First-principles data

We ran GGA-PBE on Ca<sub>3</sub>CSb [Pm-3m, No. 221] and found that its unit-cell volume is 123.8 Å³, its number of atoms in the cell is 5 and its volume per atom is 24.75 Å³.

When C2N2S [Cmce] is calculated with rVV10, the unit cell volume is 759.6 Å³ and the number of atoms in the cell is 40.

When Sc5HfN6 [C2/m] is calculated with GGA-PBEsol, the cell volume is 267.7 Å³ and the number of atoms in the cell is 24.

We ran r2SCAN+rVV10 on MgHg<sub>4</sub>SeS<sub>4</sub> [P1, No. 1] and found that its volume of the conventional unit cell is 255.7 Å³, its number of atoms in the cell is 10 and its volume per atom is 25.57 Å³.

We ran r2SCAN+rVV10 on Cs3BiSc2Te6 [C2/m] and found that its conventional cell volume (24 atoms) is 892.1 Å³ and its volume per atom is 37.17 Å³.

We ran r²SCAN on La2Pt2Ge [Immm] and found that its cell volume V is 227.4 Å³, its number of formula units Z is 2 and its volume per atom is 22.74 Å³.

We ran r²SCAN on Ruddlesden–Popper NaNdTiO<sub>4</sub> [P4/nmm, No. 129] and found that its volume of the conventional unit cell (Z = 2) is 180.5 Å³.

When Cd<sub>2</sub>TeSe [P-4m2, No. 115] is calculated with r2SCAN+rVV10, the unit cell volume is 125.6 Å³ and the number of formula units Z is 1.

We ran MACE-MPA-0 (machine-learned potential) on Ag<sub>2</sub>CuPS<sub>4</sub> [Fmm2, No. 42] and found that its cell volume is 656.9 Å³, its number of atoms in the cell is 32 and its volume per atom is 20.53 Å³.

We ran rVV10 on K<sub>4</sub>Nb<sub>2</sub>S<sub>11</sub> [Pca2<sub>1</sub>, No. 29] and found that its unit cell volume is 1752 Å³ and its number of atoms in the cell is 68.

When ZrPtGa [P6<sub>3</sub>/mmc, No. 194] is calculated with PET-MAD-S 1.6 (machine-learned potential), the conventional cell volume (Z = 2) is 103.2 Å³.

When In<sub>5</sub>GaAl<sub>2</sub>N<sub>4</sub>P<sub>4</sub> [Pm, No. 6] is calculated with PET-MAD-S 1.6 (machine-learned potential), the conventional cell volume is 293.8 Å³ and the number of formula units Z is 1.

When CeAsO<sub>4</sub> [I4<sub>1</sub>/amd, No. 141] is calculated with r2SCAN+U, the cell volume (24 atoms) is 352.1 Å³.

When Y<sub>3</sub>Ti<sub>2</sub>N<sub>4</sub> [P-3m1, No. 164] is calculated with rev-vdW-DF2, the unit-cell volume (9 atoms) is 123.6 Å³ and the volume per atom is 13.73 Å³.

We ran GGA-PBEsol on Ni3Ag [C2/m] (remark: doubtful: it relaxed to a cell whose proportions differ from the given one's by over 8%) and found that its cell volume V (8 atoms) is 96.54 Å³.

When Fe<sub>2</sub>Ga [I4/mcm, No. 140] is calculated with GGA-PBE, the unit-cell volume is 157.3 Å³, the number of atoms in the cell is 12 and the volume per atom is 13.11 Å³.